DFT results

r2SCAN+rVV10 gives InS (P6_3/mmc, #194) (T = 300 K) an ω at 50% κ_ph accumulation of 48 1/cm and an ω at 90% κ_ph accumulation of 89 1/cm.